quartz-type GeO2: theory against experiment

Band gap. Calculations give 6.09 eV with PBE0, 4.08 eV with r2SCAN, 5.97 eV with GW (G0W0 from PBEsol), 2.95 eV with revPBE+D3, 3.21 eV with PW91, 3.22 eV with PBE+D3(BJ), 3.22 eV with PBE, 5.87 eV with GW (G0W0 from PBE), 5.34 eV with HSE06, 3.21 eV with AM05, 3.62 eV with revPBE+D3(BJ), 5.84 eV with mBJ, 3.37 eV with PBEsol and 3.05 eV with optB86b-vdW. Measurements give 6.6 eV (hexagonal, quartz type).

Entropy at 300 K. Calculations give 59.13 J/(K mol GeO2) with PBEsol and 59.55 J/(K mol GeO2) with PET-OMAD-S (machine-learned potential). Measurements give 55.27 J/(mol K) (standard entropy, trigonal, C8 type, 298 K).

Lattice constant c. Calculations give 5.681 Å with r2SCAN, 5.691 Å with PBEsol, 5.626 Å with LDA and 5.766 Å with PBE. In the lab it is 5.684 Å (trigonal, C8 type).